Simulation summary

Calculations on CaAg5Al7(101) surface (No. 44) with the study of adsorption in HSE06 (starting from r²SCAN's structures) yield an energy of adsorption of COOH from the Heyd–Scuseria–Ernzerhof (HSE06) functional of -1.30 eV.